La2Zr3SnSi3 (P21)
functional: r2SCAN
conventional cell volume: 413.5 Å³
number of formula units Z: 2

chalcopyrite CuTlS2 (I-42d)
functional: PBEsol
unit-cell volume (16 atoms): 348.4 Å³

BaCu2Si2 (Cmcm)
functional: r2SCAN
unit cell volume (20 atoms): 415.2 Å³

CrPt2Cd (P4/mmm)
functional: SevenNet-l3i5 (machine-learned potential)
unit cell volume: 64.88 Å³
number of formula units Z: 1
volume per atom: 16.22 Å³

ordered Si0.5Ge0.5 (P-3m1)
functional: PBEsol
unit-cell volume: 85.13 Å³
number of atoms in the cell: 4

SnBeS2 (Cm)
functional: PBE+D3(BJ)
unit cell volume: 157.4 Å³
number of atoms in the cell: 8

AuPuF6 (P-1)
functional: r2SCAN
cell volume (8 atoms): 106.8 Å³

Ga2Al4P5As (P3m1)
functional: r2SCAN+D3(BJ)
volume of the unit cell: 248.2 Å³
number of formula units Z: 1